Calculated properties

[DFT (PBE)] cubic Mo2Co (Fm-3m): cell volume V = 188.0 Å³, number of formula units Z = 4
[DFT (PBEsol)] argyrodite Li6PO5Br: cell volume V (Z = 4) = 566.1 Å³
[DFT (r2SCAN)] cubic Ca19In8N7 (Fm-3m): conventional cell volume (136 atoms) = 3161 Å³
[revPBE] hexagonal MoP (P-6m2): cell volume V = 29.46 Å³, number of atoms in the cell = 2
[DFT (PBEsol)] cubic BaZrO3 (Pm-3m): unit-cell volume = 74.57 Å³, number of atoms in the cell = 5, volume per atom = 14.91 Å³
[HISS] tetragonal YRe2Ga2C (P4/mmm): unit cell volume (Z = 1) = 92.58 Å³, volume per atom = 15.43 Å³
[r2SCAN+U] Na2SrMnV2O8 (P21/c): conventional cell volume (Z = 4) = 734.7 Å³
[DFT (PBEsol)] HT-clinoenstatite MgSiO3: volume of the conventional unit cell (40 atoms) = 433.0 Å³
[EAM (force field)] hexagonal MgNi3 (P6_3/mmc) (remark: doubtful: it relaxed to a cell whose proportions differ from the given one's by over 8%): cell volume (Z = 2) = 119.2 Å³
[SOGGA11] orthorhombic MoAl5 (Amm2): unit cell volume (Z = 2) = 191.4 Å³, volume per atom = 15.95 Å³
[DFT (r2SCAN)] orthorhombic TaRe2B (Pnma): cell volume = 209.1 Å³, number of atoms in the cell = 16, volume per atom = 13.07 Å³
[DFT (r2SCAN)] tetragonal CaAu2Ge2 (I4/mmm): volume of the unit cell = 204.5 Å³, number of atoms in the cell = 10
[DFT (r2SCAN)] rhombohedral SrPt2In (R-3m): unit-cell volume (hexagonal axes, Z = 3) = 288.7 Å³, volume per atom = 24.06 Å³
[DFT (PBEsol)] monoclinic Rb2KNaCu2Sb2 (Pm) (remark: doubtful: it relaxed to a cell whose proportions differ from the given one's by over 8%): unit cell volume = 252.5 Å³, number of formula units Z = 1
[r2SCANh] cubic Ag2HfSO6 (Fm-3m): unit cell volume = 413.9 Å³, number of atoms in the cell = 40
[r2SCAN+rVV10] monoclinic Cs4InBr7 (C2): volume of the unit cell = 1002 Å³, number of atoms in the cell = 24
[DFT (r2SCAN)] monoclinic Hf5ZrCN5 (Cm): unit cell volume = 281.9 Å³, number of formula units Z = 2
[MACE-MPA-0 (machine-learned potential)] hexagonal Zr2Ga (P6_3/mmc): conventional cell volume (6 atoms) = 120.0 Å³
[N12] B2 SrO: conventional cell volume = 29.39 Å³, number of formula units Z = 1
[DFT (r2SCAN)] orthorhombic AgMg2InS4 (Pmn2_1): unit-cell volume = 378.6 Å³, number of formula units Z = 2, volume per atom = 23.66 Å³
[AM05] tetragonal AgGaGeS4 (I-4): cell volume V = 313.0 Å³, number of formula units Z = 2
[DFT (r2SCAN)] MgScCu2 (Immm): conventional cell volume (Z = 2) = 127.9 Å³
[DFT (r2SCAN)] monoclinic Cu3Mg2TaO6 (C2/m): volume of the conventional unit cell = 282.5 Å³, number of formula units Z = 2
[MACE-MPA-0+D3(BJ) (machine-learned potential)] Si2H2Cl4 (P21/c): unit-cell volume = 389.8 Å³, number of formula units Z = 2
[PET-OMat-S (machine-learned potential)] rhombohedral Ir3Co2 (R-3m): unit-cell volume (hexagonal axes, Z = 3) = 198.7 Å³, volume per atom = 13.25 Å³
[DFT (r2SCAN)] α-MgH2: conventional cell volume = 60.24 Å³, number of formula units Z = 2
[DFT (r2SCAN)] orthorhombic WRuIr2 (Cmcm): volume of the unit cell (Z = 4) = 228.3 Å³
[MACE-MPA-0 (machine-learned potential)] tetragonal Sr2ScO3Cl (P4/nmm): unit cell volume = 241.6 Å³, number of atoms in the cell = 14, volume per atom = 17.25 Å³
[r2SCAN+SOC] orthorhombic Hf2NbGa (Cmcm): unit cell volume = 302.3 Å³, number of atoms in the cell = 16
[PET-OMat-S (machine-learned potential)] Co2ZnB (P21/m): unit-cell volume (8 atoms) = 80.90 Å³
[DFT (PBEsol)] CaNi2Si2 (I4/mmm): volume of the unit cell (Z = 2) = 149.3 Å³, volume per atom = 14.93 Å³
[DFT-LDA] cubic WGe (P2_13): cell volume V = 119.0 Å³, number of atoms in the cell = 8